Be2CuSrF8 (space group C2/m)
functional: r²SCAN
average electron effective mass: 38.00 m_0

KH3FPO4 (space group P2_1/c)
functional: r²SCAN
average electron effective mass: 0.54 m_0

SnTl2LiBr5 (space group Cmc2_1)
functional: r2SCAN+rVV10
average electron effective mass: 0.48 m_0

BaTa2O6 (space group C2/m)
functional: r²SCAN
average electron effective mass: 1.20 m_0

Bi2Ca3Ba3SbH3 (space group R32)
functional: GGA-PBEsol
average electron effective mass: 0.28 m_0

MoNaCsBr6 (space group P312)
functional: r2SCAN+U+rVV10
average electron effective mass: 2.70 m_0

InPtTa (space group F-43m)
functional: GGA-PBEsol
average electron effective mass: 0.20 m_0

Na4CoTeO6 (space group P2/c)
functional: r2SCAN+U
average electron effective mass: 0.46 m_0

LiHfNO (space group Pmmn)
functional: r²SCAN
average electron effective mass: 0.60 m_0

Mo2InCsO8 (space group P-3m1), -2.4% uniaxial strain along [11-20]
functional: GGA-PBEsol
remark: doubtful
average electron effective mass: 2.10 m_0

PuScLi2Te4 (space group P2/m)
functional: r2SCAN+rVV10
average electron effective mass: 7.50 m_0

ScAgLa2Se5 (space group Cmc2_1)
functional: r2SCAN+rVV10
average electron effective mass: 0.90 m_0

LiNbO3-type MgTiO3 (space group R3c)
functional: r²SCAN
average electron effective mass: 2.70 m_0

LiNaSO4 (space group I-4)
functional: r²SCAN
average electron effective mass: 0.59 m_0

ZnO (space group Pnma)
functional: r²SCAN
average electron effective mass: 0.22 m_0
expt.: ZnO (P63mc): electron mass 0.286 m_e (cyclotron mass at 117 meV photon energy, cyclotron resonance)

ZnPbK2Cl6 (space group R-3)
functional: r2SCAN+rVV10
average electron effective mass: 0.50 m_0

Ca3S2BrCl (space group Cm)
functional: r²SCAN
average electron effective mass: 0.62 m_0

Sr6PN2Cl3 (space group C2/m)
functional: r2SCAN+rVV10
average electron effective mass: 0.58 m_0

PuHg2CsBr8 (space group P-1)
functional: r2SCAN+rVV10
average electron effective mass: 13.00 m_0

body-centered cubic Ag3PO4
functional: r²SCAN
average electron effective mass: 0.41 m_0

CaKRb2Cl5 (space group Immm)
functional: r2SCAN+rVV10
average electron effective mass: 0.50 m_0

MnCePb2O6 (space group C2/m)
functional: r2SCAN+U
average electron effective mass: 27.00 m_0

K2Mn3F8 (space group C2/m)
functional: r2SCAN+U
average electron effective mass: 0.58 m_0

CsRbPtS2 (space group Imm2)
functional: r2SCAN+rVV10
average electron effective mass: 1.10 m_0

AuSrO2 (space group C2/m), -0.5% uniaxial strain along [010]
functional: WC
average electron effective mass: 0.45 m_0

ReCoO4 (space group Cmmm)
functional: r2SCAN+U
average electron effective mass: 1.10 m_0

Sc2S2BrI (space group Pmm2)
functional: HSE06+D3(BJ)
average electron effective mass: 3.80 m_0

MgGeB2O6 (space group R-3)
functional: r²SCAN
average electron effective mass: 1.10 m_0

CaH2At2 (space group C2/m)
functional: r2SCAN+rVV10
average electron effective mass: 0.81 m_0

C4H6BF4LiO2 (space group P2_12_12_1)
functional: r2SCAN+rVV10
average electron effective mass: 13.00 m_0

MnCa2AsO6 (space group P2_1/m)
functional: r2SCAN+U
average electron effective mass: 1.20 m_0

CsPdS2O8 (space group P-1)
functional: r²SCAN
average electron effective mass: 5.10 m_0